DFT results

## TaVO5 in Pnma
r2SCAN+U+rVV10 results
frequency of the lowest-lying optical mode: 46 cm-1
highest zone-centre vibrational frequency including the LO shift: 1039 cm-1
width of the negative-permittivity region between 770 and 1250 cm⁻¹: 131 cm-1

## Ba1 Mo2 O12 P3 in Cc
r2SCAN+U results
frequency of the lowest-lying optical mode: 5 cm-1